When delafossite CuRhO2 in R-3m (temperature: 300, mass of: O, mass: 48.0) is calculated with Boltzmann equation in r2SCAN+U, with O's mass set to 48, the orientation-averaged phonon thermal conductivity at 300 K from the Boltzmann transport equation using r²SCAN+U and a modified mass for one element is 42.72 W m-1 K-1, the κ_L along the highest-κ_L direction with one element's mass modified (BTE, r²SCAN+U, 300 K) is 44.12 W m-1 K-1, the κ_lat along the lowest-conductivity axis (T = 300 K, BTE, r²SCAN+U, mass of one atomic species changed) is 39.91 W m-1 K-1, the r²SCAN+U Boltzmann-transport phonon thermal conductivity anisotropy factor (maximum/minimum) at 300 K with one element's atomic mass altered is 1.11, the average κ_L without isotope scattering at 300 K (r2SCAN+U BTE, one element's mass changed) is 43.28 W m-1 K-1 and the mean fractional linewidth ⟨Γ/ω⟩ at T = 300 K from the phonon BTE (r2SCAN+U, one element assigned a different mass) is 0.80 %.